DFT results

When trigonal CsRb3K2As2 (space group P3m1, trigonal) is calculated with r²SCAN, the unit cell volume is 333.3 Å³ and the number of formula units Z is 1.
We ran SCAN on orthorhombic Ca3PbSe4 (space group Pmmm, orthorhombic) and found that its cell volume V is 215.6 Å³, its number of atoms in the cell is 8 and its volume per atom is 26.95 Å³.
When SnGe4C (space group P3m1) is calculated with GGA-PBEsol, the cell volume V (6 atoms) is 125.6 Å³ and the volume per atom is 20.93 Å³.
When orthorhombic CsLi2P (space group Pmmn, orthorhombic) is calculated with r2SCAN+rVV10, the cell volume is 197.3 Å³ and the number of atoms in the cell is 8.
We ran GGA-PBEsol on tetragonal Cu2BiInSe4 (space group I-42m, tetragonal) and found that its unit-cell volume (Z = 2) is 410.1 Å³.
We ran r²SCAN on Ti8CN2 (space group C2/m) and found that its cell volume V (Z = 2) is 299.9 Å³.
We ran rigid-ion Morse (force field) on SrCaTi2O6 (space group I-42m) and found that its unit cell volume is 234.1 Å³ and its number of formula units Z is 2.
We ran LDA on CaAgGe (space group P63/mmc) and found that its unit-cell volume is 120.7 Å³ and its number of atoms in the cell is 6.
When trigonal HfMo2Si2C5 (space group P3m1, trigonal) is calculated with GGA-PBEsol, the volume of the conventional unit cell (Z = 1) is 121.8 Å³ and the volume per atom is 12.18 Å³.
When tetragonal Pt2NiGa (space group P4/mmm, tetragonal) is calculated with optB88-vdW, the unit-cell volume is 56.62 Å³ and the number of formula units Z is 1.
When rhombohedral SrZnSi2O6 (space group R-3, rhombohedral) is calculated with SOGGA, the cell volume (hexagonal axes) is 361.9 Å³ and the number of formula units Z is 3.
When tetragonal Ni2PtCuN (space group P4/mmm, tetragonal) is calculated with r²SCAN, the cell volume V (5 atoms) is 54.65 Å³ and the volume per atom is 10.93 Å³.